At the an optimally tuned hybrid (PBE-based) level, HgZnS2 in R3m shows a tuned amount of Fock exchange in the short range of 25.0 % and a spatial spread of the Wannier orbital on which the hybrid functional is tuned of 2.31 Å².